DFT results

When ilmenite-type MnGeO3 (space group R-3) is calculated with PBE+U, the conventional cell volume (hexagonal axes, Z = 6) is 327.0 Å³. We ran DFT-r2SCAN on ZnMgO2 (space group P3m1) and found that its volume of the unit cell is 47.30 Å³, its number of formula units Z is 1 and its volume per atom is 11.82 Å³. When Bi2Sn2Au (space group C222) is calculated with r2SCAN+D3(BJ), the unit cell volume is 547.6 Å³ and the number of formula units Z is 4. We ran DFT-r2SCAN on TaPO5 (space group C2/c) and found that its volume of the conventional unit cell is 354.9 Å³, its number of formula units Z is 4 and its volume per atom is 12.67 Å³.